SevenNet-l3i5 (machine-learned potential) predicts that Cu2SrGeSe4 in I-42m, no. 121 has a volume of the unit cell (Z = 2) of 386.9 Å³ and a volume per atom of 24.18 Å³. r2SCAN+rVV10 gives Ca2C3 in C2/m, no. 12 a conventional cell volume of 144.3 Å³, a number of atoms in the cell of 10 and a volume per atom of 14.43 Å³. r2SCAN gives zincblende CaO a cell volume V (Z = 4) of 141.3 Å³ and a volume per atom of 17.66 Å³. r2SCAN predicts that BeLiAs in P4/nmm, no. 129 has a unit cell volume of 86.52 Å³ and a number of formula units Z of 2. PBEsol predicts that AlNi in R-3m, no. 166 has a unit cell volume (hexagonal axes) of 151.5 Å³ and a number of formula units Z of 6. r2SCAN predicts that Al10Zn4TiZr in P-1, no. 2 has a volume of the conventional unit cell of 261.8 Å³, a number of formula units Z of 1 and a volume per atom of 16.36 Å³. r2SCAN gives Al2AuAgO4 in P-6m2, no. 187 a unit-cell volume of 88.56 Å³ and a number of atoms in the cell of 8. rev-vdW-DF2 gives Ge2SbBiSe5 in P3m1 a volume of the conventional unit cell of 230.4 Å³, a number of formula units Z of 1 and a volume per atom of 25.60 Å³. LAK gives Hf2Ti3C2N3 in I4/mmm, no. 139 a unit cell volume (Z = 2) of 220.3 Å³ and a volume per atom of 11.01 Å³. rev-vdW-DF2 predicts that Au2Ho in I4/mmm, no. 139 has a unit cell volume (Z = 2) of 122.4 Å³. MACE-MPA-0 (machine-learned potential) gives Ca5Ba in C2/m, no. 12 a unit cell volume of 545.4 Å³, a number of atoms in the cell of 12 and a volume per atom of 45.45 Å³. PBEsol gives AlInSb2 in P3m1, no. 156 a unit cell volume of 127.0 Å³ and a number of formula units Z of 1. r2SCAN+rVV10 predicts that NiHgS2 in C2/m, no. 12 has a unit cell volume of 154.2 Å³ and a number of atoms in the cell of 8. r2SCAN+rVV10 predicts that Th3Bi2O8I2 in R-3m, no. 166 has a cell volume V (hexagonal axes, 45 atoms) of 842.9 Å³. PBEsol predicts that Cu3Ge15O26 in Pm, no. 6 has a unit cell volume (Z = 1) of 452.8 Å³ and a volume per atom of 10.29 Å³. r2SCAN gives Ni7Cd2B7 in Cmcm a conventional cell volume of 605.4 Å³ and a number of atoms in the cell of 64. r2SCAN+rVV10 predicts that BaS2O3 in P21/m, no. 11 has a cell volume V (Z = 2) of 223.6 Å³. r2SCANh predicts that Al2Ca2Ge2Te in P3m1, no. 156 has a unit cell volume (7 atoms) of 171.8 Å³ and a volume per atom of 24.55 Å³. SevenNet-0 (machine-learned potential) predicts that BiNbLi2O6 in R3, no. 146 has a volume of the unit cell (hexagonal axes, 30 atoms) of 371.7 Å³. MS2 gives RhSrO6Br in P312, no. 149 a volume of the conventional unit cell of 121.2 Å³ and a number of formula units Z of 1. AM05+U predicts that GdNiO2 in P4/mmm has a unit cell volume of 46.32 Å³ and a number of formula units Z of 1. PET-MAD-S 1.6 (machine-learned potential) predicts that CsNa5S6 in Amm2 has a volume of the conventional unit cell of 627.2 Å³ and a number of atoms in the cell of 24. PBEsol predicts that Lu4SeS3 in Cmmm, no. 65 has a unit cell volume of 311.0 Å³ and a number of formula units Z of 2. PBEsol gives AlLa3P in Pm-3m, no. 221 a cell volume V of 167.0 Å³, a number of formula units Z of 1 and a volume per atom of 33.40 Å³. CHGNet 0.3.0 (machine-learned potential) predicts that lonsdaleite (C) in P63/mmc, no. 194 has a unit cell volume (4 atoms) of 22.91 Å³. r2SCAN gives In2HgTe4 in I-42m, no. 121 a unit cell volume (14 atoms) of 504.3 Å³. r2SCAN predicts that Sr2Pt4CuAl3 in P-4m2 has a unit cell volume (Z = 1) of 193.6 Å³. PET-OMAD-S (machine-learned potential) gives Mo15Ta in Pm-3m, no. 221 a unit cell volume of 247.3 Å³ and a number of formula units Z of 1. revPBE gives PbVCs2I6 in Fm-3m, no. 225 a volume of the conventional unit cell of 1835 Å³, a number of atoms in the cell of 40 and a volume per atom of 45.88 Å³. r2SCAN+SOC predicts that LaAu2Ag2 in I4/mmm has a conventional cell volume of 220.2 Å³ and a number of formula units Z of 2. r2SCAN+rVV10 gives AlTlO2 in R32, no. 155 a unit cell volume (hexagonal axes, Z = 6) of 350.9 Å³. MACE-MPA-0 (machine-learned potential) gives Co2PtNiAl4 in P4/mmm a unit cell volume (Z = 1) of 99.43 Å³.